DFT results

Ti55Ta30Cu15 metallic glass (at.%) was studied in DFT (r2SCAN) (remark: a learned potential made the glass; some cells are partly ordered; this method failed its lab check), where its thermal conductivity κ at 100 K equals 1.95 W/(m·K), its thermal conductivity κ at 150 K equals 2.78 W/(m·K), its thermal conductivity κ at 200 K equals 3.56 W/(m·K), its thermal conductivity κ at 250 K equals 4.33 W/(m·K), its thermal conductivity κ at 400 K equals 6.62 W/(m·K) and its thermal conductivity κ at 500 K equals 8.18 W/(m·K).
Within DFT (r2SCAN), W57Nb12Si31 metallic glass (at.%) (remark: a learned potential made the glass; this method failed its lab check) is found to have a thermal conductivity κ at 100 K of 1.77 W/(m·K), a thermal conductivity κ at 150 K of 2.51 W/(m·K), a thermal conductivity κ at 200 K of 3.22 W/(m·K), a thermal conductivity κ at 250 K of 3.92 W/(m·K), a thermal conductivity κ at 400 K of 6.07 W/(m·K) and a thermal conductivity κ at 500 K of 7.54 W/(m·K).
Ta40W40Si10C10 metallic glass (at.%) was studied in DFT (r2SCAN) (remark: a learned potential made the glass; this method failed its lab check), where its thermal conductivity κ at 100 K equals 1.81 W/(m·K), its thermal conductivity κ at 150 K equals 2.55 W/(m·K), its thermal conductivity κ at 200 K equals 3.28 W/(m·K), its thermal conductivity κ at 250 K equals 4.00 W/(m·K), its thermal conductivity κ at 400 K equals 6.18 W/(m·K) and its thermal conductivity κ at 500 K equals 7.65 W/(m·K).
amorphous Ti64Ni36 was studied in DFT (r2SCAN) (remark: a learned potential made the glass; this method failed its lab check), where its thermal conductivity κ at 100 K equals 1.78 W/(m·K), its thermal conductivity κ at 150 K equals 2.51 W/(m·K), its thermal conductivity κ at 200 K equals 3.17 W/(m·K), its thermal conductivity κ at 250 K equals 3.81 W/(m·K), its thermal conductivity κ at 400 K equals 5.74 W/(m·K) and its thermal conductivity κ at 500 K equals 7.05 W/(m·K).
amorphous Mo44B26Zn18Al12 was studied in DFT (r2SCAN) (remark: a learned potential made the glass; this method failed its lab check), where its thermal conductivity κ at 600 K equals 8.49 W/(m·K).
Within DFT (r2SCAN), Ca60Al30Ga10 metallic glass (at.%) (remark: a learned potential made the glass; this method failed its lab check) is found to have a thermal conductivity κ at 100 K of 1.29 W/(m·K), a thermal conductivity κ at 150 K of 1.81 W/(m·K), a thermal conductivity κ at 200 K of 2.31 W/(m·K), a thermal conductivity κ at 250 K of 2.81 W/(m·K), a thermal conductivity κ at 400 K of 4.30 W/(m·K) and a thermal conductivity κ at 500 K of 5.32 W/(m·K).
amorphous W79Ta21 was studied in DFT (r2SCAN) (remark: a learned potential made the glass; some cells are partly ordered; this method failed its lab check), where its thermal conductivity κ at 100 K equals 2.25 W/(m·K), its thermal conductivity κ at 150 K equals 3.18 W/(m·K), its thermal conductivity κ at 200 K equals 4.07 W/(m·K), its thermal conductivity κ at 250 K equals 4.96 W/(m·K), its thermal conductivity κ at 400 K equals 7.61 W/(m·K) and its thermal conductivity κ at 500 K equals 9.40 W/(m·K).
W73Ni27 metallic glass (at.%) was studied in DFT (r2SCAN) (remark: a learned potential made the glass; some cells are partly ordered; this method failed its lab check), where its thermal conductivity κ at 100 K equals 2.28 W/(m·K), its thermal conductivity κ at 150 K equals 3.23 W/(m·K), its thermal conductivity κ at 200 K equals 4.15 W/(m·K), its thermal conductivity κ at 250 K equals 5.06 W/(m·K), its thermal conductivity κ at 400 K equals 7.78 W/(m·K) and its thermal conductivity κ at 500 K equals 9.61 W/(m·K).
Ti59Ta33Ni8 metallic glass (at.%) was studied in DFT (r2SCAN) (remark: a learned potential made the glass; some cells are partly ordered; this method failed its lab check), where its thermal conductivity κ at 100 K equals 1.91 W/(m·K), its thermal conductivity κ at 150 K equals 2.71 W/(m·K), its thermal conductivity κ at 200 K equals 3.49 W/(m·K), its thermal conductivity κ at 250 K equals 4.25 W/(m·K), its thermal conductivity κ at 400 K equals 6.58 W/(m·K) and its thermal conductivity κ at 500 K equals 8.17 W/(m·K).
Ta77Si23 metallic glass (at.%) was studied in DFT (r2SCAN) (remark: a learned potential made the glass; this method failed its lab check), where its thermal conductivity κ at 600 K equals 8.69 W/(m·K).
Within DFT (r2SCAN), amorphous Ta49Ti34B17 (remark: a learned potential made the glass; this method failed its lab check) is found to have a thermal conductivity κ at 600 K of 9.32 W/(m·K).